Formula  Symmetry  Case  Functional  Remark  Result
TlInZnSiTe4  I222  +1% uniaxial strain along [100]  HSE06 hybrid DFT  -  theoretical E_g (direct) 0.630 eV; strain energy 0.529 meV atom⁻¹; uniaxial stress (tension positive) 0.545 GPa
Ta₂Rh₃Pd₃  No. 47  -  r2SCAN meta-GGA  -  Ta 5d projected DOS at the Fermi level (states/eV per Ta atom) 0.16; Rh 4d projected DOS at the Fermi level (states/eV per Rh atom) 0.63; Pd 4d projected DOS at the Fermi level (states/eV per Pd atom) 0.39
V₃Si₄Ge₂  No. 5  -  r2SCAN meta-GGA  -  cell length a 4.613 Å; unit-cell edge length b 8.000 Å; c lattice constant 6.404 Å; density 5.768 g/cc; average nearest-neighbour interatomic distance 2.493 Å; lattice parameter β (conventional cell) 90.03 degrees
YAuSe₂  No. 31  -  r²SCAN+rVV10  -  square root of the a-axis mean-square displacement of Se at 298 K 0.117 Å; root-mean-square displacement of selenium atoms along b at 298 K 0.111 Å; root-mean-square displacement of selenium along the c axis at 298 K 0.116 Å
ErAgP₂Se₆  No. 163  -  r²SCAN+rVV10 shifted to the HSE06 gap  4f levels left out  theoretical energy difference ΔE (absorption onset minus band gap) 0.16 eV; photon energy at which the direct absorption coefficient reaches 10 μm⁻¹ 2.98 eV; direct-transition absorption coefficient α(589 nm) 0.00 per μm; ideal solar cell efficiency η (thickness L = 0.5 μm, direct absorption) 9.5 %
Al₅P₃Bi₂  No. 160  -  GGA-PBEsol  -  average volume per atom 24.4 A^3/atom
La₈SnSb₃Te₄  No. 166  -  r²SCAN+rVV10  -  g(E_F) 0.42 per eV per atom
PbRu₂O₆  No. 162  at the lattice parameters of PbMn₂O₆  GGA-PBEsol  -  lowest q = 0 optical phonon frequency ν_opt (minus sign if imaginary) -177.1 1/cm
NaHSO4·H2O  Cc  -  r2SCAN meta-GGA  signs depend on the cell's orientation  ionic contribution to the Pockels coefficient r33 1.15 pm/V; ionic contribution to the Pockels coefficient r53 -1.44 pm/V; ionic contribution to the Pockels coefficient r31 -1.32 pm/V; ionic contribution to the Pockels coefficient r62 -0.91 pm/V; ionic contribution to the Pockels coefficient r21 -0.79 pm/V; ionic contribution to the Pockels coefficient r23 0.85 pm/V
SrCaNi3  P3m1  -  PET-OMat-S (machine-learned potential)  -  average volume per atom 23.4 A^3/atom
LaPt₂Zn₄  No. 136  -  r2SCAN meta-GGA  -  width of the hyperbolic region 0.00 eV; interband ε_2 averaged over 800–2500 nm 36
Ca3La2Sb3O14  C2/m  -  r2SCAN meta-GGA  -  formation energy -2.60 eV per atom
Re2P5  P-1  -  r2SCAN meta-GGA  -  avg. Bader vol. (Re) 14.9 Å3; avg. Bader vol. (P) 16.0 Å3
La2Fe3B5  C2  -  r2SCAN meta-GGA  -  plasma frequency 1.34 eV; root-mean-square Fermi velocity 1.53 ×10⁵ m/s; product of resistivity and mean free path 44.6 ×10⁻¹⁶ Ω m²; ω_p,min 1.14 eV; largest intraband plasma frequency 1.60 eV; product of bulk resistivity and mean free path (ρ_0λ) along the optimal axis 34.8 ×10⁻¹⁶ Ω m²
EuInN  No. 129  -  r2SCAN meta-GGA  -  EFG V_zz (In) -18.4 ×10²¹ V/m²; η_Q(In) 0.00; In NQCC (absolute value) 343 MHz; highest ν_NQR(In) 57.2 MHz; EFG V_zz (N) 3.76 ×10²¹ V/m²; η_Q(N) 0.00
Rb₅PuO₄  No. 2  -  HSE06 hybrid DFT  -  theoretical minimum vertical gap between the valence and conduction bands 0.49 eV
silver indium diselenide (AgInSe₂)  No. 160  -  r²SCAN+rVV10  -  g(E_F) 0.18 per eV per atom
NbRuCoTi  No. 216  -  PET-OMat-S (machine-learned potential)  not the ground state  lowest q = 0 optical phonon frequency ν_opt (minus sign if imaginary) 159.5 1/cm
Ba₅TaN₄F₂  No. 38  -  r2SCAN meta-GGA  -  B/G 2.66; longitudinal sound velocity 3.85 km s⁻¹; transverse sound velocity 1.93 km s⁻¹; mean acoustic wave velocity 2.16 km s⁻¹; T_D 230 K; glass limit of κ_lat 0.55 W/m·K
HfRu2Te6  R-3m  -  r²SCAN+rVV10  -  magnetic moment 0.00 μB per atom
CoIr  No. 10  -  r2SCAN meta-GGA  -  Co–Co nearest-neighbor distance 2.52 Å; shortest Co–Ir bond length 2.54 Å
(NO)₂(B₂F₇)(BF₄)  No. 5  -  r²SCAN+rVV10  -  density 2.22 g/cc; decomposition energy (negative if stable) -11 meV atom⁻¹; cohesion energy 4.67 eV per atom
a-Nb₂O₅–TiO₂–SiO₂ (30.7 mol% Nb₂O₅, 61.4 mol% TiO₂, 7.8 mol% SiO₂)  -  -  r²SCAN+rVV10  a learned potential made the glass; this method failed its lab check; its conductivities tend to be low  thermal conductivity (Allen-Feldman, 300 K) 0.926 W/m·K; α(300 K) 0.400 mm²/s
BaCuBiSe₃(010) surface  No. 11  4.2 Å thick  AM05  doubtful: it includes the strain energy of another functional's geometry  surface energy per unit area 0.42 J m-2